Simulation summary

Compound; Space group; Functional; Result
Ti3CoAl3Si2; No. 189; r2SCAN meta-GGA; "interband ε2 (3 eV) 16; interband ε2 (5 eV) 12"
SrPb2N2; No. 164; HSE06 hybrid DFT; calculated band gap 1.12 eV